First-principles data

We ran r²SCAN on monoclinic Nb2Cu in No. 11 and found that its volume of the unit cell (6 atoms) is 95.04 Å³.
When cubic VB in No. 225 is calculated with GGA-PBE, the conventional cell volume (Z = 4) is 78.48 Å³.
We ran r2SCAN+rVV10 on cubic Ag9MgAl7Se16 in No. 218 and found that its conventional cell volume is 1587 Å³ and its number of formula units Z is 2.
When tetragonal Sr2ZrSnO6 in No. 123 is calculated with GGA-PBE, the volume of the unit cell (Z = 1) is 142.1 Å³.
We ran WC on rock-salt YN in Fm-3m and found that its conventional cell volume (Z = 4) is 115.4 Å³ and its volume per atom is 14.43 Å³.
When Zr2Ta2WRe in C2/m is calculated with GGA-PBEsol, the unit cell volume (Z = 2) is 223.6 Å³ and the volume per atom is 18.63 Å³.
We ran r²SCAN on rhombohedral NaPtO3 in No. 148 and found that its conventional cell volume (hexagonal axes, Z = 6) is 376.8 Å³ and its volume per atom is 12.56 Å³.
When Ge4Si in R3m is calculated with MACE-MPA-0 (machine-learned potential), the conventional cell volume (hexagonal axes) is 679.9 Å³ and the number of formula units Z is 6.